With r2SCAN shifted to the HSE06 gap, we obtain for triclinic PdAuF6 [P-1] a n(0) of 2.28, a high-frequency relative permittivity of 5.20, an index of refraction n for 589 nm light of 2.91, a static electronic birefringence of 0.462, a birefringence value (Δn) at λ = 589 nm of 1.245 and a direct absorption onset at α = 1 μm⁻¹ of 2.24 eV.
Calculations on triclinic Co2Fe3P6TeO24 [P1] with r2SCAN+U shifted to the HSE06 gap yield a n(0) of 1.86, a high-frequency relative permittivity of 3.46, an index of refraction n for 589 nm light of 1.97, a static electronic birefringence of 0.020, a birefringence value (Δn) at λ = 589 nm of 0.065 and a direct absorption onset at α = 1 μm⁻¹ of 2.32 eV.
With r2SCAN shifted to the HSE06 gap, we obtain for monoclinic NaSi2BO6 [C2/c] a n(0) of 1.55, a high-frequency relative permittivity of 2.39, an index of refraction n for 589 nm light of 1.55, a static electronic birefringence of 0.015, a birefringence value (Δn) at λ = 589 nm of 0.015 and an Abbe value of 90.
With r2SCAN shifted to the HSE06 gap, we obtain for orthorhombic Sm2ZrS5 [Pnma] a n(0) of 2.81, a high-frequency relative permittivity of 7.89, an index of refraction n for 589 nm light of 3.07, a static electronic birefringence of 0.082, a birefringence value (Δn) at λ = 589 nm of 0.136 and a direct absorption onset at α = 1 μm⁻¹ of 2.45 eV.